{"compound": "MgTe", "space_group": "P63/m", "system": "at 300 K", "method": "r²SCAN+rVV10", "lattice thermal conductivity along the a axis [W/(m K)]": 1.3, "κ_ph ∥ b [W/(m K)]": 1.3, "lattice thermal conductivity κ_l in the c direction [W/(m K)]": 3.2}
{"compound": "Ce4N2Se3", "space_group": "C2/c", "system": "at 300 K", "method": "r²SCAN", "κ_lat [W/(m K)]": 2.3, "κ_lat without phonon-isotope scattering [W/(m K)]": 2.3, "κ_L at 100 nm grain size [W/(m K)]": 1.6, "lattice thermal diffusivity α_L [mm²/s]": 1.4, "C_V per unit volume [MJ/(m³ K)]": 1.58, "heat-capacity-weighted anharmonic linewidth (% of frequency)": 1.2}
{"compound": "Dy4B6O15", "space_group": "C2/c", "system": "at 600 K", "method": "r²SCAN", "lattice thermal conductivity along the a axis [W/(m K)]": 2.5, "κ_ph ∥ b [W/(m K)]": 2.9, "lattice thermal conductivity κ_l in the c direction [W/(m K)]": 2.6}
{"compound": "CuMnO3", "space_group": "P-1", "system": "at 300 K", "method": "r²SCAN+U", "κ_lat [W/(m K)]": 15, "κ_lat without phonon-isotope scattering [W/(m K)]": 15, "κ_L at 100 nm grain size [W/(m K)]": 8.4, "lattice thermal diffusivity α_L [mm²/s]": 4.6, "C_V per unit volume [MJ/(m³ K)]": 3.16, "heat-capacity-weighted anharmonic linewidth (% of frequency)": 1.1}
{"compound": "thorium silicate", "space_group": "I41/amd", "system": "at 300 K", "method": "r²SCAN", "κ_lat [W/(m K)]": 15, "κ_lat without phonon-isotope scattering [W/(m K)]": 15, "κ_L at 100 nm grain size [W/(m K)]": 8.2, "lattice thermal diffusivity α_L [mm²/s]": 7.1, "C_V per unit volume [MJ/(m³ K)]": 2.16, "heat-capacity-weighted anharmonic linewidth (% of frequency)": 0.93}
{"compound": "Sr3CoInO6", "space_group": "R-3c", "system": "at 300 K", "method": "r²SCAN+U", "κ_lat [W/(m K)]": 7.0, "κ_lat without phonon-isotope scattering [W/(m K)]": 7.0, "κ_L at 100 nm grain size [W/(m K)]": 4.6, "lattice thermal diffusivity α_L [mm²/s]": 2.8, "C_V per unit volume [MJ/(m³ K)]": 2.54, "heat-capacity-weighted anharmonic linewidth (% of frequency)": 1.6}
{"compound": "In2S3", "space_group": "Cmc21", "system": "at 300 K", "method": "r²SCAN+rVV10", "κ_lat [W/(m K)]": 3.2, "κ_lat without phonon-isotope scattering [W/(m K)]": 3.2, "κ_L at 100 nm grain size [W/(m K)]": 2.0, "lattice thermal diffusivity α_L [mm²/s]": 2.0, "C_V per unit volume [MJ/(m³ K)]": 1.59, "heat-capacity-weighted anharmonic linewidth (% of frequency)": 2.5}
{"compound": "cadmium silicon phosphide chalcopyrite", "system": "at 600 K", "method": "r²SCAN", "lattice thermal conductivity along the a axis [W/(m K)]": 5.6, "κ_ph ∥ b [W/(m K)]": 5.6, "lattice thermal conductivity κ_l in the c direction [W/(m K)]": 5.3}
{"compound": "Sr2FeO3Br", "space_group": "P4/nmm", "system": "at 600 K", "method": "r²SCAN+U+rVV10", "κ_lat [W/(m K)]": 2.1, "κ_lat without phonon-isotope scattering [W/(m K)]": 2.1, "κ_L at 100 nm grain size [W/(m K)]": 1.8, "lattice thermal diffusivity α_L [mm²/s]": 0.86, "C_V per unit volume [MJ/(m³ K)]": 2.38, "heat-capacity-weighted anharmonic linewidth (% of frequency)": 6.5}
{"compound": "Sr2FeNbO6", "space_group": "P21/c", "system": "at 300 K", "method": "r²SCAN+U", "κ_lat [W/(m K)]": 3.1, "κ_lat without phonon-isotope scattering [W/(m K)]": 3.1, "κ_L at 100 nm grain size [W/(m K)]": 2.8, "lattice thermal diffusivity α_L [mm²/s]": 1.2, "C_V per unit volume [MJ/(m³ K)]": 2.68, "heat-capacity-weighted anharmonic linewidth (% of frequency)": 3.6}
{"compound": "Mg(IO3)2", "space_group": "P21", "system": "at 600 K", "method": "r²SCAN", "κ_lat [W/(m K)]": 1.4, "κ_lat without phonon-isotope scattering [W/(m K)]": 1.4, "κ_L at 100 nm grain size [W/(m K)]": 1.3, "lattice thermal diffusivity α_L [mm²/s]": 0.56, "C_V per unit volume [MJ/(m³ K)]": 2.55, "heat-capacity-weighted anharmonic linewidth (% of frequency)": 5.5}
{"compound": "Ba3Mn2ZrO9", "space_group": "P63/mmc", "system": "at 300 K", "method": "r²SCAN+U", "lattice thermal conductivity along the a axis [W/(m K)]": 5.8, "κ_ph ∥ b [W/(m K)]": 5.8, "lattice thermal conductivity κ_l in the c direction [W/(m K)]": 5.9}